Simulation summary

| Formula | Symmetry | Method | Result |
|---|---|---|---|
| monoclinic Ga<sub>4</sub>N<sub>2</sub>PAs | Pm, no. 6 | DFT-PBEsol | cell volume V (8 atoms) 128.4 Å³ |
| Cr2Tl | I4/mmm | DFT-PBEsol | conventional cell volume 87.81 Å³; number of formula units Z 2; volume per atom 14.64 Å³ |
| tetragonal TaYO<sub>4</sub> | P-4m2, no. 115 | DFT-r2SCAN | unit cell volume (6 atoms) 68.26 Å³; volume per atom 11.38 Å³ |
| shandite-type Pb<sub>2</sub>Rh<sub>3</sub>S<sub>2</sub> | - | DFT-r2SCAN | volume of the unit cell (hexagonal axes) 399.4 Å³; number of formula units Z 3 |
| Bi2Ni2O7 | Fd-3m | DFT-r2SCAN | unit cell volume (88 atoms) 1020 Å³ |
| monoclinic Ni<sub>7</sub>Co<sub>2</sub>Fe<sub>2</sub>Mn | P2/m, no. 10 | DFT-r2SCAN | cell volume (12 atoms) 131.7 Å³ |
| cubic NiSnSb | F-43m, no. 216 | DFT (LDA) | unit cell volume (Z = 4) 240.5 Å³ |
| rutile MoO<sub>2</sub> | - | TM | unit cell volume (6 atoms) 69.29 Å³; volume per atom 11.55 Å³ |
| cubic AuLi<sub>2</sub> | Fm-3m, no. 225 | DFT-r2SCAN | unit cell volume (Z = 4) 227.6 Å³ |
| orthorhombic Al<sub>47</sub>Mo<sub>9</sub>Ti<sub>8</sub> | Pmmm, no. 47 | DFT-r2SCAN | cell volume V (Z = 1) 972.2 Å³; volume per atom 15.19 Å³ |
| hexagonal Cu<sub>6</sub>La<sub>2</sub>P<sub>3</sub> | P-62m, no. 189 | DFT-r2SCAN | unit cell volume 180.6 Å³; number of atoms in the cell 11 |
| tetragonal Ga<sub>2</sub>PBi | I-42d, no. 122 | PET-OMAD-S (machine-learned potential) | cell volume V (Z = 4) 399.5 Å³ |